DFT results

DFT (r2SCAN) predicts that ScZr4Ir2Cu3Sn5 (C2, No. 5) has a total magnetic moment of 0.00 μB per formula unit.